First-principles data

| compound | space group | method | remark | conventional cell volume (14 atoms) [Å³] |
|---|---|---|---|---|
| Cr<sub>2</sub>O<sub>5</sub> | Pmmn | LDA | doubtful: it relaxed to a cell whose proportions differ from the given one's by over 8% | 159.8 |